Simulation summary

r²SCAN+rVV10 gives Nb3MoRu (space group I4mm) a cell volume per atom of 16.5 Å^3/atom.

r2SCAN meta-GGA gives Mg2CoZn3 (space group R-3m) a cell volume per atom of 15.1 Å^3/atom.